{"formula": "Li7TaO6", "sg": "R3", "case": "+3% shear strain between [11-20] and [1-100]", "xc": "vdW-DF-C09", "remark": "doubtful", "m_e* [m0]": 2.56}
{"formula": "orthorhombic PbPtO3", "sg": "Cmcm", "xc": "r²SCAN", "m_e* [m0]": 0.97}
{"formula": "rhombohedral PdPtF6", "sg": "R-3", "xc": "r²SCAN", "m_e* [m0]": 3.10}
{"formula": "monoclinic AgTaO2F2", "sg": "P21/m", "xc": "r²SCAN", "m_e* [m0]": 0.92}
{"formula": "monoclinic Mg2ZrGeN4", "sg": "P2/m", "xc": "EV93", "m_e* [m0]": 0.17}
{"formula": "monoclinic KLuBeF6", "sg": "P21/m", "xc": "r²SCAN", "m_e* [m0]": 0.61}
{"formula": "orthorhombic C5H6O2", "sg": "P212121", "xc": "r2SCAN+rVV10", "m_e* [m0]": 2.40}
{"formula": "orthorhombic Cd2Hg2SSe2Te", "sg": "Amm2", "xc": "HSE06", "remark": "doubtful: the gap is so narrow that the bands may be inverted", "m_e* [m0]": 0.05}
{"formula": "orthorhombic MgZn3O4", "sg": "Pmc21", "xc": "GGA-PBEsol", "m_e* [m0]": 0.21}
{"formula": "hexagonal RbHgNO3Cl2", "sg": "P63/mmc", "xc": "SG4", "remark": "doubtful: it relaxed to a cell whose proportions differ from the given one's by over 8%", "m_e* [m0]": 1.02}
{"formula": "trigonal Tl2TcF6", "sg": "P-3m1", "xc": "r²SCAN", "m_e* [m0]": 36.00}
{"formula": "tetragonal Al2BiAs", "sg": "I-42d", "xc": "r2SCAN+rVV10", "m_e* [m0]": 0.23}